According to HSE06 hybrid DFT, interstitial H in KNa2BO3 (space group Pmmn) has a transition level (+/-) above E_v of 3.09 eV and a transition level (+/-) below E_c of 1.58 eV.